Simulation summary

Compound & Space group & System & Method & Remark & Result \\
\hline
Be1 Cd3 Te4 & P$\bar{4}$3m & Te-site I, in the growth environment that most promotes this defect & r²SCAN+rVV10 with HSE06 band edges & - & defect formation energy with E$_{F}$ halfway between the VBM and CBM 0.53 eV \\
In7 Mg3 & C2/m & - & r²SCAN & - & elastic stiffness C11 56.8 GPa; elastic stiffness C12 38.0 GPa; elastic stiffness C13 39.8 GPa; elastic stiffness C22 59.3 GPa; elastic stiffness C23 38.5 GPa; elastic stiffness C33 61.2 GPa \\
Au2 Ca8 Ni1 & C2/m & - & r²SCAN & - & electronic density of states N(E$_{F}$) with SO coupling 0.75 per eV per atom \\
Co1 S4 Ti2 & C2/m & - & PET-OMat-S (machine-learned potential) & - & V/N 15.7 Å³/atom \\
Hf-Al-Ti-O glass (cation ratio Hf:Al:Ti = 67:22:11) & - & - & r²SCAN+rVV10 & a learned potential made the glass & mass density 7.836 g/cc; modulus of elasticity in tension 150.032 GPa; mean cation coordination number 6.023; average distance between bonded atoms 2.044 Å; formation energy per atom (E$_{form}$) -3.578 eV atom⁻¹ \\
Ba1 Bi2 Ca1 Mg1 & Cmc2$_{1}$ & - & r²SCAN+rVV10 & - & electron effective mass along [100] 0.14 m_0; electron effective mass along [001] 0.68 m_0; electron effective mass along the b axis 0.86 m_0 \\
Cu2ZnSnTe3Se & Cm & (010) surface & r²SCAN+rVV10 & - & surface energy 0.51 J/m^2 \\
Cu1 Si1 Sr2 & R3m & neutral Sr monovacancy (site 2 of 2), supercell size: 28 atoms & r²SCAN & - & average nearest-neighbor outward relaxation at the defect site 0.002 Å; largest displacement magnitude among host-lattice atoms 0.069 Å \\